According to r2SCAN+U, Ba3NiO4 (R-3) has a density of 5.99 g/cm³ and an energy above competing phases of 30 meV/atom.
According to r²SCAN, MgVAsO6 (P-31c) has a nearest neighbours (As–O) of 1.82 Å, a nearest neighbours (V–O) of 1.87 Å and a nearest neighbours (Mg–O) of 2.14 Å.
According to MACE-MPA-0 (machine-learned potential), Ti$_{2}$ScKO$_{6}$ (P4/mmm) (6 GPa) has a volume of 11.2 Å³ per atom.
At the r2SCAN+rVV10 level, La5Sb4S (I4/m) shows a volume of 32.9 Å³ per atom.
According to GGA-PBEsol, NbTl$_{2}$FrS$_{4}$ (I$\bar{4}$2m) (+0.8% uniaxial strain parallel to [110]) has a lowest optical phonon at the zone centre (negative if imaginary) of 24.45 cm⁻¹, a mean electronic relative permittivity of 5.837 and a long-wavelength refractive index (mean over directions) of 2.416.
At the r2SCAN+rVV10 level, F$\bar{4}$3m GaAs(110) on a P$\bar{4}$m2 Si$_{3}$Ge(112) [diamond structure (110)] substrate shows a work of separation of 2.46 J/m², a shortest distance across of 2.37 Å and an interface dipole of -0.225 eV.
According to HSE, LaBa$_{2}$As$_{2}$Br (P$\bar{3}$m1) has a calculated band gap of 1.13 eV.
According to r²SCAN, Co$_{3}$NiO$_{7}$ (P$\bar{1}$) has a largest atomic moment of 0.83 μB, a magnetisation of 0.12 T, a size of the spin polarisation at Fermi level of 100 % and a lead of parallel spins over the best other order of -91 meV per magnetic atom.
At the r2SCAN+rVV10 level, C$_{12}$H$_{16}$N$_{2}$O$_{12}$ (P$\bar{1}$) shows a nearest neighbours (H–O) of 0.98 Å, a nearest neighbours (C–H) of 1.08 Å, a nearest neighbours (C–O) of 1.23 Å and a nearest neighbours (C–N) of 1.33 Å.
At the HSE level, CsIH$_{6}$ (R$\bar{3}$m) shows an energy of formation of 0.74 eV per atom.
According to LDA, Al$_{9}$NbTi$_{2}$ (C2/m) ((001) in-plane biaxial strain of +2%) has a density of states within about 0.4 eV of the Fermi level of 0.361 states/eV per atom.
According to r²SCAN, ZrLaS$_{3}$ (Cmcm) has a nearest neighbours (Zr–S) of 2.53 Å and a nearest neighbours (La–S) of 2.92 Å.
According to rVV10, a neutral Co vacancy in NbCoTe2 (P3m1) (36-atom cell) (remark: doubtful: the moment doesn't fit the electron count, so bands are partly filled on this k-mesh) has a net spin moment of the cell of 0.756 μB and a largest spin moment on one atom of 0.101 μB.
At the r²SCAN level, AuLaSrGe (F$\bar{4}$3m) shows an electrons per atom (filled shells, Ge 4s) of 1.6, a band centre from the Fermi level (filled shells, Ge 4s) of -7.99 eV, an electrons per atom (filled shells, Ge 4p) of 3.4 and a band centre from the Fermi level (filled shells, Ge 4p) of -1.48 eV.
According to r²SCAN, Y$_{6}$CSe$_{5}$ (C2/m) (remark: metallic, and in good metals electrons carry most of the heat) has a bulk over shear modulus of 1.65, a longitudinal sound speed of 5.11 km/s, a transverse sound speed of 2.96 km/s, a mean sound speed of 3.29 km/s, a Debye temperature of 345 K and a minimum lattice thermal conductivity of 0.76 W/(m K).
At the r2SCAN+rVV10 level, WO$_{2}$F$_{2}$ (Pmc2$_{1}$) (remark: elastically unstable) shows an elastic constant (C11) of 14.8 GPa, an elastic constant (C12) of 1.9 GPa, an elastic constant (C13) of 2.2 GPa, an elastic constant (C22) of 124 GPa, an elastic constant (C23) of 59.0 GPa and an elastic constant (C33) of 119 GPa.
According to r²SCAN, Nb2VMo (P4/mmm) has a volume of 16.2 Å³ per atom.
According to r2SCAN+rVV10 shifted to the HSE06 gap, C$_{5}$H$_{11}$CuN$_{3}$O$_{3}$ (P$\bar{1}$) has a refractive index at long wavelengths of 1.65, an electronic permittivity of 2.73, a refractive index at 589 nm of 1.68, a birefringence at long wavelengths of 0.268, a birefringence at 589 nm of 0.297 and a Abbe number of 37.
At the r²SCAN level, Y$_{11}$Pr$_{4}$S$_{22}$ (C2/m) shows a plasma frequency of 1.13 eV, a rms Fermi velocity of 4.16 ×10⁵ m/s, a resistivity times mean free path of 168 ×10⁻¹⁶ Ω m², a lowest plasma frequency of 0.39 eV, a highest plasma frequency of 1.81 eV and a resistivity times mean free path along best axis of 70.1 ×10⁻¹⁶ Ω m².
According to r2SCAN+U, CoLiNa$_{2}$F$_{6}$ (I4/m) has a volume of 10.5 Å³ per atom.
According to r²SCAN, BaLaIr4Ge4 (P4/mmm) has a resistivity times mean free path along worst axis of 26.5 ×10⁻¹⁶ Ω m².
According to r²SCAN, the In$_{2}$O$_{3}$/1L-WSe$_{2}$ heterojunction (remark: a learned potential made the glass; this method failed its lab check) has an insulator density of 6.756 g/cm³ and an insulator's optical permittivity of 4.664.
According to r²SCAN, Zr5In4Al (P4/mmm) has a states at the Fermi level of 0.58 per eV per atom.
At the r²SCAN level, tetragonal Nb$_{5}$Ge$_{3}$ shows a resistivity times mean free path along worst axis of 26.3 ×10⁻¹⁶ Ω m².